First-principles data

Formula, Symmetry, Method, Result
Hf2Ni2Sn, P4/mbm, r²SCAN, unit cell volume 166.7 Å³; number of atoms in the cell 10; volume per atom 16.67 Å³
TaRuRhCu, Pmmm, AM05, volume of the conventional unit cell (Z = 1) 55.03 Å³